{"compound": "SiSeS", "space_group": "No. 12", "system": "(2 0 -1) surface, S-terminated, with Se beneath, from the bulk band edges", "method": "r²SCAN+rVV10", "surface electron affinity χ [eV]": 3.66}
{"compound": "LaScCu₂O₂Te₂", "space_group": "No. 99", "method": "PBEsol", "direction-averaged hole mass m_h (harmonic mean) [m_e]": 0.363}
{"compound": "Ni₂Pt", "space_group": "No. 71", "method": "r²SCAN", "normalized volume derivative of the magnetic moment, (V/M)(dM/dV)": 0.88, "B [GPa]": 225}
{"compound": "CaMn2O5", "space_group": "Pmmn", "system": "+3% uniaxial strain along [001]", "method": "rMGGAC", "net magnetization [μB/atom]": 0.00}
{"compound": "SrMgRu₂O₈", "space_group": "No. 164", "method": "r²SCAN", "net magnetization [μB/atom]": 0.00}
{"compound": "CuCo₄NiGa₂", "space_group": "No. 166", "method": "SevenNet-l3i5 (machine-learned potential)", "remark": "without LO-TO splitting", "top zone-centre optical mode [1/cm]": 276}
{"compound": "Ti₃Sn₅S₁₂", "space_group": "No. 6", "system": "(1 0 -1) surface, Sn-terminated, with S, 2 S and Sn beneath, from the bulk band edges", "method": "r²SCAN+rVV10", "surface ionization energy [eV]": 4.63}
{"compound": "Ca₂RhHfO₆", "space_group": "No. 14", "system": "at 600 K", "method": "r²SCAN", "lattice thermal conductivity (k_L) [W/m·K]": 3.0, "isotope-pure lattice thermal conductivity (LTC) [W/m·K]": 3.0, "lattice thermal conductivity including grain-boundary scattering (100 nm grains) [W/m·K]": 2.4, "lattice thermal diffusivity [mm²/s]": 0.92, "isochoric volumetric heat capacity [MJ/(m³ K)]": 3.25, "mode-heat-capacity-weighted average anharmonic linewidth as a percentage of frequency": 4.3}
{"compound": "In₄Al₂P₅As", "space_group": "No. 156", "system": "+0.8% biaxial strain in the (0001) plane", "method": "PET-OMAD-S (machine-learned potential)", "energy difference ΔE with respect to the unstrained lattice [meV per atom]": 1.289, "half-trace of the in-plane stress tensor (compression negative) [GPa]": 1.078}
{"compound": "Fe₈Ir", "space_group": "No. 139", "system": "(1 0 0) surface", "method": "r²SCAN", "surface energy γ [J m-2]": 2.46}
{"compound": "W₃Ir", "space_group": "No. 223", "method": "PBEsol", "bulk modulus [GPa]": 341}
{"compound": "CaAs₂O₆", "space_group": "No. 162", "system": "hydrogen in an interstitial position", "method": "DD-RSH-CAM", "(-/+) level relative to the valence band maximum [eV]": 6.25, "(-/+) level's depth below the conduction band minimum [eV]": 1.43}
{"compound": "V₈GaC₄", "space_group": "No. 12", "method": "r²SCAN", "C 2p orbital occupancy per atom": 3.3, "band center ε_2p − E_F of occupied C states [eV]": -4.57}
{"compound": "Cr₃CAs", "space_group": "No. 63", "method": "r²SCAN", "C44 [GPa]": 78.7, "C55 [GPa]": 91.9, "C66 [GPa]": 104}
{"compound": "KLu2F7", "space_group": "Cmmm", "method": "r²SCAN + SOC", "valence-band spin splitting [meV]": 0.00, "valence-band spin-splitting constant [eV Å]": 0.00, "spin-splitting energy ΔE (CB) [meV]": 0.00, "conduction-band spin-splitting coefficient α [eV Å]": 0.00}
{"compound": "AgSe", "space_group": "Pbca", "method": "r²SCAN", "rigidity modulus [GPa]": 11, "tensile modulus [GPa]": 30}